First-principles data

CoPd (space group P-3m1); DFT (PBE); magnetic moment: 2.12 μB/formula unit
LaYFe2O6 (space group P4/mmm); DFT (PBE) (remark: another spin order may be lower); total spin moment per formula unit: 5.81 μB
Y6FeAs2 (space group P-62m); DFT-LDA; magnetic moment per formula unit: 0.00 μB
Li4Ni3GaGe2 (space group R3m); DFT (r2SCAN); total magnetic moment: 0.00 μB/formula unit